Simulation summary

LiAgSO4 (I-4, No. 82) by r2SCAN shifted to the HSE06 gap → ordinary index no at 589 nm (E ⊥ c) 1.61, n (E ∥ c, λ = 589 nm) 1.60